* La4RhO7 in C2/m, no. 12: DFT-r2SCAN energy above hull 31 meV/atom, cohesive energy 6.61 eV/atom, states at Fermi level 0.09 per eV per atom, unenhanced Sommerfeld coefficient 2.6 mJ/(mol K²), density 6.89 g/cm³
* La2Rh2Al3 in C2/m, no. 12: DFT-r2SCAN energy above hull 25 meV/atom, cohesive energy 5.04 eV/atom, states at Fermi level 0.59 per eV per atom, unenhanced Sommerfeld coefficient 9.73 mJ/(mol K²), density 6.41 g/cm³
* Y5Ag2Sb in I4/mcm, no. 140: DFT-r2SCAN energy above hull 17 meV/atom, cohesive energy 4.12 eV/atom, states at Fermi level 0.85 per eV per atom, unenhanced Sommerfeld coefficient 16.00 mJ/(mol K²), density 6.04 g/cm³, formation energy with spin-orbit coupling -0.514 eV/atom
* EuCu2Ge2 in I4/mmm, no. 139: DFT-r2SCAN energy above hull 0.0 meV/atom, cohesive energy 4.03 eV/atom, states at Fermi level 0.50 per eV per atom, unenhanced Sommerfeld coefficient 5.90 mJ/(mol K²), density 7.98 g/cm³
* NbCoNiAl in F-43m: DFT-r2SCAN energy above hull 52 meV/atom, cohesive energy 5.26 eV/atom, states at Fermi level 0.48 per eV per atom, unenhanced Sommerfeld coefficient 4.52 mJ/(mol K²), density 7.45 g/cm³
* MoFe4Ir15 in P4/mmm, no. 123: DFT-r2SCAN energy above hull 16 meV/atom, cohesive energy 6.70 eV/atom, states at Fermi level 0.79 per eV per atom, unenhanced Sommerfeld coefficient 37.0 mJ/(mol K²), density 19.09 g/cm³, formation energy with spin-orbit coupling -0.148 eV/atom
* La20Cr8C12Te7 in Fm-3m: DFT-r2SCAN energy above hull 0.0 meV/atom, cohesive energy 5.33 eV/atom, states at Fermi level 0.40 per eV per atom, unenhanced Sommerfeld coefficient 43.7 mJ/(mol K²), density 6.26 g/cm³, formation energy with spin-orbit coupling -0.780 eV/atom
* Sr3Mg3Ag2 in Pnma: DFT-r2SCAN energy above hull 42 meV/atom, cohesive energy 2.19 eV/atom, states at Fermi level 0.68 per eV per atom, unenhanced Sommerfeld coefficient 12.80 mJ/(mol K²), density 3.72 g/cm³
* V3Cr3Mn2 in Pmmm, no. 47: DFT-r2SCAN energy above hull 21 meV/atom, cohesive energy 3.96 eV/atom, states at Fermi level 0.49 per eV per atom, unenhanced Sommerfeld coefficient 9.20 mJ/(mol K²), density 6.70 g/cm³
* CaY2Pd4Ga2 in C2/m, no. 12: DFT-r2SCAN energy above hull 57 meV/atom, cohesive energy 4.44 eV/atom, states at Fermi level 0.51 per eV per atom, unenhanced Sommerfeld coefficient 10.80 mJ/(mol K²), density 7.02 g/cm³
* CaEuCu2Sb2 in P-3m1, no. 164: DFT-r2SCAN energy above hull 0.0 meV/atom, cohesive energy 3.67 eV/atom, states at Fermi level 0.14 per eV per atom, unenhanced Sommerfeld coefficient 1.98 mJ/(mol K²), density 6.49 g/cm³, formation energy with spin-orbit coupling -0.814 eV/atom
* TaNb3Ru4 in P4/mmm, no. 123: DFT-r2SCAN energy above hull 61 meV/atom, cohesive energy 6.84 eV/atom, states at Fermi level 0.87 per eV per atom, unenhanced Sommerfeld coefficient 16.40 mJ/(mol K²), density 11.31 g/cm³, formation energy with spin-orbit coupling -0.286 eV/atom
* ZrCr3 in R-3m, no. 166: DFT-r2SCAN energy above hull 230 meV/atom, cohesive energy 3.81 eV/atom, states at Fermi level 0.54 per eV per atom, unenhanced Sommerfeld coefficient 5.12 mJ/(mol K²), density 6.30 g/cm³
* NaAuIn2 in Cmcm: DFT-r2SCAN energy above hull 0.0 meV/atom, cohesive energy 2.71 eV/atom, states at Fermi level 0.31 per eV per atom, unenhanced Sommerfeld coefficient 2.96 mJ/(mol K²), density 8.07 g/cm³, formation energy with spin-orbit coupling -0.394 eV/atom
* Zn2InGa9 in P6/mmm: DFT-r2SCAN energy above hull 143 meV/atom, cohesive energy 2.43 eV/atom, states at Fermi level 0.35 per eV per atom, unenhanced Sommerfeld coefficient 10.0 mJ/(mol K²), density 6.36 g/cm³
* Y2Cr4Ge3C3 in C2/c, no. 15: DFT-r2SCAN energy above hull 28 meV/atom, cohesive energy 5.04 eV/atom, states at Fermi level 0.19 per eV per atom, unenhanced Sommerfeld coefficient 5.4 mJ/(mol K²), density 6.44 g/cm³
* MnCuP in Pnma: DFT-r2SCAN energy above hull 7 meV/atom, cohesive energy 3.88 eV/atom, states at Fermi level 0.018 per eV per atom, unenhanced Sommerfeld coefficient 0.12 mJ/(mol K²), density 6.15 g/cm³
* Sc2RhAl8 in P4/mmm, no. 123: DFT-r2SCAN energy above hull 1 meV/atom, cohesive energy 4.44 eV/atom, states at Fermi level 0.29 per eV per atom, unenhanced Sommerfeld coefficient 7.5 mJ/(mol K²), density 3.64 g/cm³
* Pd20Te7 in R-3, no. 148: DFT-r2SCAN energy above hull 0.0 meV/atom, cohesive energy 3.91 eV/atom, states at Fermi level 0.47 per eV per atom, unenhanced Sommerfeld coefficient 30.0 mJ/(mol K²), density 10.8 g/cm³, formation energy with spin-orbit coupling -0.271 eV/atom
* La3Ni7B2 in R-3m: DFT-r2SCAN energy above hull 43 meV/atom, cohesive energy 5.09 eV/atom, states at Fermi level 0.69 per eV per atom, unenhanced Sommerfeld coefficient 19.4 mJ/(mol K²), density 8.31 g/cm³
* Y2HfRh2 in P4/mbm: DFT-r2SCAN energy above hull 91 meV/atom, cohesive energy 5.79 eV/atom, states at Fermi level 0.74 per eV per atom, unenhanced Sommerfeld coefficient 8.75 mJ/(mol K²), density 8.64 g/cm³, formation energy with spin-orbit coupling -0.690 eV/atom
* MnPt2 in I41/amd, no. 141: DFT-r2SCAN energy above hull 1 meV/atom, cohesive energy 5.46 eV/atom, states at Fermi level 0.35 per eV per atom, unenhanced Sommerfeld coefficient 2.49 mJ/(mol K²), density 16.51 g/cm³, formation energy with spin-orbit coupling -0.575 eV/atom
* Mg3Pd4In in I4/mmm, no. 139: DFT-r2SCAN energy above hull 4 meV/atom, cohesive energy 3.70 eV/atom, states at Fermi level 0.38 per eV per atom, unenhanced Sommerfeld coefficient 7.12 mJ/(mol K²), density 7.88 g/cm³
* Mg3Au4Ge in R-3m, no. 166: DFT-r2SCAN energy above hull 85 meV/atom, cohesive energy 3.24 eV/atom, states at Fermi level 0.29 per eV per atom, unenhanced Sommerfeld coefficient 5.36 mJ/(mol K²), density 10.98 g/cm³, formation energy with spin-orbit coupling -0.402 eV/atom